DFT results

With r²SCAN, we obtain for the Er-Pd-Tl compound ErPdTl (P$\bar{6}$2m) an electronic density of states N(E$_{F}$) with SO coupling of 0.71 per eV per atom. With r²SCAN, we obtain for the Y-Cu-Au compound Y$_{2}$Cu$_{3}$Au (Fmmm) an electronic density of states N(E$_{F}$) with SO coupling of 0.50 per eV per atom. With r2SCAN+rVV10, we obtain for Ba2Sr3LaTe6 (C2/m) an electronic density of states N(E$_{F}$) with SO coupling of 0.26 per eV per atom. Calculations on Sr2NiIn2Sn4 (I4/mmm) with r²SCAN yield an electronic density of states N(E$_{F}$) with SO coupling of 0.42 per eV per atom. Calculations on indium niobium telluride (InNb$_{3}$Te$_{3}$) (P2$_{1}$/m) with r2SCAN+rVV10 yield an electronic density of states N(E$_{F}$) with SO coupling of 0.42 per eV per atom. Calculations on the Hf-Zn-Ga compound Hf$_{6}$ZnGa$_{2}$ (P$\bar{6}$2m) with r²SCAN yield an electronic density of states N(E$_{F}$) with SO coupling of 0.78 per eV per atom. With r²SCAN, we obtain for yttrium platinum boride (YPt$_{2}$B) (P6$_{2}$22) an electronic density of states N(E$_{F}$) with SO coupling of 0.17 per eV per atom and an atomisation energy per atom including spin-orbit effects of 6.22 eV/atom. With r²SCAN, we obtain for hafnium niobium indium carbide (Hf$_{4}$Nb$_{2}$In$_{3}$C$_{3}$) (C2/c) an electronic density of states N(E$_{F}$) with SO coupling of 0.42 per eV per atom.